Calculated properties

With r2SCAN meta-GGA, we obtain for Mo2Ni3Pt3 in Immm a hull distance of 86 meV per atom, a cohesive energy per atom of 5.44 eV per atom, a DOS at E_F of 0.80 per eV per atom, an unrenormalized Sommerfeld coefficient γ_0 of 15.04 mJ/(mol K²), a calculated density of 14.56 g cm⁻³ and a formation energy with SOC of -0.152 eV per atom.
Calculations on NiRu₃P₄ in Pm with r2SCAN meta-GGA yield a hull distance of 50 meV per atom, a cohesive energy per atom of 5.22 eV per atom, a DOS at E_F of 0.27 per eV per atom, an unrenormalized Sommerfeld coefficient γ_0 of 5.12 mJ/(mol K²) and a calculated density of 7.59 g cm⁻³.